Calculated properties

- SrHfPt intermetallic (P4/nmm): SevenNet-0 (machine-learned potential) (remark: doubtful: it relaxed to a cell whose proportions differ from the given one's by over 8%) volume of the conventional unit cell 169.4 Å³, number of atoms in the cell 6
- VMo3N4 (vanadium molybdenum nitride) (P-6m2): rev-vdW-DF2 volume of the conventional unit cell 77.25 Å³, number of formula units Z 1
- Na3Si17 (Fd-3m): optB86b-vdW volume of the conventional unit cell (160 atoms) 3213 Å³
- Ca6ThO8 (calcium thorium oxide) (Fm-3m): HSE volume of the conventional unit cell 930.6 Å³, number of formula units Z 4